Computed values

Q: What does DFT (r2SCAN) give for CaEu(CN₂)Cl₂ (space group Cm)?
A: The ΔE_hull is 6 meV per atom, the cohesive energy is 5.20 eV/atom and the density is 3.70 g/cc.

Q: What does r2SCAN with spin–orbit coupling give for electrons as charge carriers in C₄H₆ClLiO₆ (space group P1̄) (remark: The electrons are so heavy that they may hop rather than move in bands, which the calculation assumes)?
A: The absolute Seebeck coefficient S(T = 300 K) at doping level N = 1e+18 cm⁻³ is -720 μV K⁻¹, the absolute Seebeck coefficient S(T = 300 K) at doping level N = 1e+19 cm⁻³ is -522 μV K⁻¹, the absolute Seebeck coefficient S(T = 300 K) at doping level N = 1e+20 cm⁻³ is -324 μV K⁻¹ and the absolute Seebeck coefficient S(T = 300 K) at doping level N = 1e+21 cm⁻³ is -136 μV K⁻¹.

Task: estimate the r2SCAN+U result for Sr₄NiCoFe₂O₁₂ (space group Cm).
Answer: magnitude of the Co quadrupole coupling constant 107 MHz and highest zero-field quadrupole resonance frequency of the Co nuclei 22.8 MHz

Q: What does DFT (LDA) give for InSn (space group P4/nmm) (2 + 2 superlattice)?
A: The DOS within ~0.4 eV of E_F is 0.486 states/eV per atom.

Q: What does hybrid DFT (HSE06) give for SrDy2O4 (space group Fd-3m) (remark: 4f levels left out)?
A: The calculated smallest direct gap is 5.34 eV.

Task: estimate the r2SCAN+rVV10 result for Pd₄Se(100) (P4̄2₁c) grown on InGaP₂(100) (P4̄m2) [zincblende (110)].
Answer: shortest film–substrate distance 2.28 Å

Q: What does r2SCAN shifted to the HSE06 gap give for Na₃Sc₂SbS₆ (space group C2/m)?
A: The n_∞ is 2.55, the high-frequency relative permittivity is 6.50, the n at 589 nm is 2.78, the static electronic birefringence is 0.281, the Δn(589 nm) is 0.417 and the Abbe number is 7.2.

Q: What does DFT (r2SCAN) give for ZrPd₉Al₂ (space group P4/mmm)?
A: The abs. cross section per particle volume (small sphere in water, 400–700 nm) is 12 μm²/μm³ and the abs. cross section per particle volume (small sphere in water, 700–1350 nm) is 4.2 μm²/μm³.

Q: What does r2SCAN+rVV10 give for RbCu2Sc3Te6 (space group C2/m)?
A: The ΔE_f is -1.13 eV/atom.

Q: What does DFT (r2SCAN) give for breyite (CaSiO3) (space group P-1)?
A: The lattice thermal conductivity along the most conductive direction at 300 K (BTE, r2SCAN) is 3.69 W/m·K.

Q: What does DFT (r2SCAN) give for Zr₂CoAs (space group P2₁/m)?
A: The ΔE_f is -0.82 eV/atom.

Task: estimate the HSE06 with spin–orbit coupling result for hole-type charge carriers in thallium bismuth sulfide (TlBiS₂) (space group R3̄m).
Answer: max. power factor/τ (Seebeck magnitude ≥ 100 μV/K, T = 300 K) 1.4 ×10¹⁰ W/(m K² s) and max. power factor/τ (Seebeck magnitude ≥ 100 μV/K, T = 600 K) 36 ×10¹⁰ W/(m K² s)

Task: estimate the DFT (r2SCAN) result for Na₄MgTeO₆ (space group C2).
Answer: m_h* (9° from a) 8.7 m_e, hole mass along the b-axis 32 m_e and hole effective mass at 9° from the normal to the ab plane 36 m_e

Task: estimate the r2SCAN with HSE06 band edges result for a W-on-N antisite defect (W_N) in YWN₃ (space group P2₁/m) (site 2e at 0.07 0.25 0.65, in equilibrium with the phases into which the crystal would decompose) (remark: further charges may be stable).
Answer: E_f(q = +2, E_F = E_VBM) 1.99 eV, E_f(q = +1, E_F = E_VBM) 3.78 eV, E_f(q = 0, E_F = E_VBM) 6.14 eV and E_f(q = -1, E_F = E_VBM) 8.72 eV

Q: What does DFT (r2SCAN) give for V₂Zn₂Ga (space group Cmcm) (remark: The state that began with all its spins parallel has lost its moments, and lies 20 meV per spin above this order in r2SCAN, which is far less than parallel spins do in the model. So its spins don't follow the model, and none of these values can be relied on)?
A: The critical temperature for antiferromagnetic order is 525 K, the magnetic transition temperature (MFA) is 990 K, the asymptotic Curie temperature is -1630 K, the magnon bandwidth W is 479 meV and the spin-wave velocity v_sw (maximum) is 110 km/s.

Task: estimate the r2SCAN+rVV10 result for TaN(101̄0) (P6̄m2) grown on NaHF₂(011̄2) (R3̄m).
Answer: shortest film–substrate distance 2.30 Å and interfacial dipole 1.14 eV